Simulation summary

At the HSE06+D3 level, BF7S [No. 160] shows a conventional cell volume (hexagonal axes) of 402.0 Å³, a number of formula units Z of 3 and a volume per atom of 14.89 Å³.
At the DFT-PBEsol level, Al4Rh3Ru [No. 229] shows a cell volume V (Z = 2) of 209.5 Å³ and a volume per atom of 13.09 Å³.
At the r²SCANh level, Li3SbSe4 [No. 31] shows a volume of the conventional unit cell of 406.6 Å³ and a number of formula units Z of 2.
At the DFT-r2SCAN level, CSi [No. 156] shows a cell volume V of 167.7 Å³, a number of atoms in the cell of 16 and a volume per atom of 10.48 Å³.
At the SevenNet-0 (machine-learned potential) level, ordered In0.4Ga0.6As0.4Sb0.6 [No. 44] shows a conventional cell volume of 596.4 Å³ and a number of atoms in the cell of 20.
According to DFT (LDA), CdMgZr [No. 129] has a unit cell volume (6 atoms) of 122.5 Å³.
At the DFT-r2SCAN level, Al2CS [No. 115] shows a unit cell volume of 60.80 Å³, a number of atoms in the cell of 4 and a volume per atom of 15.20 Å³.
According to DFT-PBEsol, O3RuSr [No. 140] has a volume of the conventional unit cell of 237.6 Å³, a number of atoms in the cell of 20 and a volume per atom of 11.88 Å³.
At the DFT-r2SCAN level, Fe7Co [P4/mmm] shows a unit-cell volume of 92.72 Å³ and a number of atoms in the cell of 8.
According to r²SCAN+U, Ca4Mg3FeSi8O24 [P1] has a volume of the conventional unit cell of 442.8 Å³, a number of formula units Z of 1 and a volume per atom of 11.07 Å³.
According to mBEEF, ordered In0.5Al0.25Ga0.25P0.75As0.25 [No. 8] has a cell volume V (16 atoms) of 378.0 Å³.
At the r²SCAN+rVV10 level, Ga2S3 [No. 166] shows a cell volume V (hexagonal axes, 15 atoms) of 282.9 Å³.